First-principles data

At the r2SCAN+rVV10 level, La2CsPS2 in P63/mmc, hexagonal shows a volume of the unit cell of 368.4 Å³ and a number of atoms in the cell of 12.